First-principles data

BaSb$_{3}$Te$_{4}$ (Pm$\bar{3}$m), wavelength: 633, thickness: 10
functional: PBEsol
plasma energy (minimum over polarisation directions): 7.95 eV
ratio of the two largest principal plasma energies (smaller/larger): 1
transparency bandwidth above the lowest plasmon energy: 0.00 eV
optical reflectance for 633 nm light: 82 %
LSPR quality factor −ε′/ε″ (λ = 633 nm): 2.21
L*: 91

CaCd3 (Pm-3m), wavelength: 532, thickness: 10
functional: PBEsol
plasma energy (minimum over polarisation directions): 7.47 eV
optical reflectance for 532 nm light: 87 %
LSPR quality factor −ε′/ε″ (λ = 532 nm): 3.62
L*: 95
a* value: -1
b* value: 6

BaCa$_{3}$Pd (Pm$\bar{3}$m)
functional: r²SCAN
plasma energy (minimum over polarisation directions): 2.79 eV
planar-surface α$_{s}$: 44 %
LSPR quality factor −ε′/ε″ (λ = 633 nm): 0.63
optical reflectance for 633 nm light: 56 %
luminous transmittance in daylight (10 nm film): 49 %
difference in reflectivity between polarization directions at a wavelength of 633 nm: 0 points

CsNb$_{3}$S$_{6}$ (P$\bar{3}$1m)
functional: r²SCAN
plasma energy (minimum over polarisation directions): 0.25 eV
planar-surface α$_{s}$: 61 %
ratio of the two largest principal plasma energies (smaller/larger): 1
optical reflectance for 555 nm light: 24 %
LSPR quality factor −ε′/ε″ (λ = 555 nm): 0.00